formula  space group  theory  Sommerfeld coefficient [mJ/(mol K²)]
Zr₂VSi₂  P4/mbm  PBEsol+DMFT  8.330
ZrW2Mo2C5  P3m1  PBEsol+DMFT  8.25